Computed values

U2TeSe2 (space group Pnma); r2SCAN+rVV10; magnetic moment 0.00 μB per formula unit
iron palladium (FePd) (space group R-3m); DFT-PBE; magnetic moment 3.24 μB per formula unit